First-principles data

Ni4Ge3Te in Pmm2
functional: r2SCAN meta-GGA
hull distance: 66 meV atom⁻¹
cohesive energy Ec: 4.26 eV atom⁻¹
density of states at the Fermi level: 0.62 per eV per atom
unrenormalized Sommerfeld coefficient γ0: 11.68 mJ/(mol K²)
density: 8.16 g/cm³
ΔHf (incl. SOC): -0.189 eV atom⁻¹